Computed values

| formula | symmetry | method | result |
|---|---|---|---|
| intermetallic YZrCo₂Al | #44 | r²SCAN | elastic tensor component C11 165 GPa; elastic tensor component C12 74.6 GPa; elastic tensor component C13 94.6 GPa; elastic tensor component C22 200 GPa; elastic tensor component C23 60.2 GPa; elastic tensor component C33 146 GPa |
| strontium zinc rhodium oxide Sr₃ZnRhO₆ | #167 | r²SCAN | elastic tensor component C11 202 GPa; elastic tensor component C12 83.9 GPa; elastic tensor component C13 64.3 GPa; elastic tensor component C33 238 GPa; elastic tensor component C44 38.1 GPa; elastic tensor component C14 -2.8 GPa |
| LuYO₄ | #8 | r²SCAN | elastic tensor component C11 254 GPa; elastic tensor component C12 150 GPa; elastic tensor component C13 112 GPa; elastic tensor component C22 241 GPa; elastic tensor component C23 123 GPa; elastic tensor component C33 230 GPa |
| intermetallic CaLaPd₅Ga₂ | #123 | r²SCAN | elastic tensor component C11 138 GPa; elastic tensor component C12 74.0 GPa; elastic tensor component C13 86.1 GPa; elastic tensor component C33 146 GPa; elastic tensor component C44 45.6 GPa; elastic tensor component C66 35.2 GPa |
| Tl₃BSe₃ | #11 | r²SCAN+rVV10 | elastic tensor component C11 26.6 GPa; elastic tensor component C12 16.5 GPa; elastic tensor component C13 17.6 GPa; elastic tensor component C22 36.0 GPa; elastic tensor component C23 14.8 GPa; elastic tensor component C33 43.4 GPa |
| intermetallic CaPt₂In₇ | #139 | r²SCAN | elastic tensor component C11 95.1 GPa; elastic tensor component C12 53.7 GPa; elastic tensor component C13 46.0 GPa; elastic tensor component C33 106 GPa; elastic tensor component C44 25.9 GPa; elastic tensor component C66 31.7 GPa |
| gadolinium nickel germanide GdNiGe | #62 | r²SCAN | elastic tensor component C11 159 GPa; elastic tensor component C12 56.1 GPa; elastic tensor component C13 68.8 GPa; elastic tensor component C22 203 GPa; elastic tensor component C23 90.2 GPa; elastic tensor component C33 161 GPa |
| strontium vanadium oxide SrV₃O₇ | #59 | r²SCAN+U | elastic tensor component C11 184 GPa; elastic tensor component C12 35.8 GPa; elastic tensor component C13 23.2 GPa; elastic tensor component C22 221 GPa; elastic tensor component C23 41.2 GPa; elastic tensor component C33 35.9 GPa |
| SrCu(OH)₄·H₂O | #13 | r²SCAN | elastic tensor component C11 64.3 GPa; elastic tensor component C12 21.7 GPa; elastic tensor component C13 20.3 GPa; elastic tensor component C22 93.3 GPa; elastic tensor component C23 41.4 GPa; elastic tensor component C33 68.0 GPa |
| BaBe(PO4)F | Cc | r²SCAN | elastic tensor component C11 135 GPa; elastic tensor component C12 50.8 GPa; elastic tensor component C13 48.1 GPa; elastic tensor component C22 113 GPa; elastic tensor component C23 51.6 GPa; elastic tensor component C33 176 GPa |
| Pt3CrTe8 | C2/m | r²SCAN+rVV10 | elastic tensor component C46 -14.4 GPa |
| ferroelectric CsH₂PO₄ | - | r²SCAN | elastic tensor component C44 9.9 GPa; elastic tensor component C55 5.1 GPa; elastic tensor component C66 9.1 GPa; elastic tensor component C15 3.9 GPa; elastic tensor component C25 0.1 GPa; elastic tensor component C35 3.6 GPa |